First-principles data

[rVV10] PbSnS₂ (lead tin sulfide) (space group P2₁/c, No. 14), two-dimensional structure, 3L: energy of cleavage = 0.60 J/m²
[r²SCAN] Co5MnS8 (space group F-43m): energy above the convex hull = 9 meV atom⁻¹, E_coh = 4.21 eV/atom, crystallographic density Dx = 4.63 g cm⁻³
[r²SCAN] BiPO₄ (space group I4₁/amd, No. 141): electron effective mass for density of states calculations = 4.5 m_0, conduction band effective density of states Nc at 300 K = 2.4e+20 cm⁻³, E_CB2 − E_CB1 = 0.29 eV, effective hole mass = 1.6 m_0, hole DOS effective mass = 4.8 m_0, effective density of states for holes at T = 300 K = 2.7e+20 cm⁻³
[r²SCAN] MgZrTe₂ (magnesium zirconium telluride) (space group P6₃/mmc, No. 194): E_form = -0.94 eV/atom
[r²SCAN] fcc Au: phonon free energy at 50 K = 13 meV atom⁻¹, phonon free energy at 100 K = 4 meV atom⁻¹, phonon free energy at 200 K = -31 meV atom⁻¹, phonon free energy at 298 K = -78 meV atom⁻¹, phonon free energy at 600 K = -266 meV atom⁻¹, phonon free energy at 1000 K = -576 meV atom⁻¹
[r2SCAN+U+rVV10] KMnInCl₄ (potassium manganese indium chloride) (space group P2₁/m, No. 11): average net Bader charge per K atom = 0.86 e, average net Bader charge per Mn atom = 1.37 e, average net Bader charge per In atom = 0.82 e, average net Bader charge per Cl atom = -0.76 e
[r2SCAN+U] Ba2VO4 (space group P21/c), neutral O vacancy, site 4e at 0.29 0.51 0.08, O-rich: variation of the total magnetic moment = 0.0 μB
[r2SCAN+rVV10] W(110) on top of CaTiO₃(001) (orthorhombic perovskite structure): interfacial spacing d = 1.43 Å
[r2SCAN+U] CsNpWO6 (space group Imma): average net Bader charge per Cs atom = 0.92 e, average net Bader charge per Np atom = 2.78 e, average net Bader charge per W atom = 3.26 e, average net Bader charge per O atom = -1.16 e
[HSE06] BiAlO₃ (bismuth aluminum oxide) (space group Cm, No. 8): crystallographic density Dx = 7.886 g cm⁻³, mean nearest-neighbour distance = 1.901 Å, lattice constant a = 5.155 Å, unit-cell parameter b = 5.133 Å, length of lattice vector c = 4.523 Å, conventional-cell β = 92.33 degrees [observed: BiAlO3 (perovskite, R3c): density = 8.201 g/cm³ (from unit-cell volume)]
[DD-RSH-CAM] CuInHfS₄ (copper indium hafnium sulfide) (space group Imma, No. 74), Cu vacancy defect: ε(1+/0) − Ev = 0.00 eV, Ec − ε(1+/0) = 1.65 eV, ε(0/1-) − Ev = 0.02 eV, Ec − ε(0/1-) = 1.63 eV
[r²SCAN] melt-quenched amorphous Al₄₂.₈₆O₄₂.₈₆N₁₄.₂₉, Na in an interstitial position, site average, Fermi energy at the valence-band edge, relative to body-centred cubic sodium (remark: the same calculation in HSE06 failed its lab check in oxides; a learned potential made the glass): formation energy of the defect with charge +1 = -2.13 eV, formation energy of the defect with charge 0 = 1.53 eV
[r2SCAN with HSE06 band edges] orthorhombic AgGaS₂, S vacancy defect, Wyckoff position 4a at (0.1, 0.14, 0.61), chemical potentials most favourable to the defect: energy of formation for net charge +2 with the electron chemical potential at the VBM = -0.09 eV, energy of formation for net charge 0 with the electron chemical potential at the VBM = 1.75 eV, energy of formation for net charge -1 with the electron chemical potential at the VBM = 3.53 eV, energy of formation for net charge -2 with the electron chemical potential at the VBM = 5.86 eV
[r2SCAN+rVV10] Ba₂BiAlSe₅ (barium bismuth aluminum selenide) (space group Cmc2₁, No. 36): average atomic basin volume of barium from Bader analysis = 26.8 Å3, average atomic basin volume of bismuth from Bader analysis = 24.0 Å3, average atomic basin volume of aluminum from Bader analysis = 6.7 Å3, average atomic basin volume of selenium from Bader analysis = 36.5 Å3
[r²SCAN] Cu2MgSn3S8 (space group R-3m) (remark: without LO-TO splitting): highest-frequency Γ mode without LO–TO splitting = 364 cm^-1
[HSE06+D3] Sb₂Se₃ (space group P2₁/c, No. 14): calculated smallest direct gap = 1.25 eV, calculated band gap with SOC = 1.06 eV, crystallographic density Dx = 6.15 g cm⁻³, ΔE vs. competing phases = 31 meV atom⁻¹ [observed: Sb2Se3 (Pnma): band gap = 1.2 eV (300 K); Sb2Se3 (orthorhombic, Pnma): smallest direct gap = 1.17 eV (298 K), density = 5.81 g/cm³ (298 K)]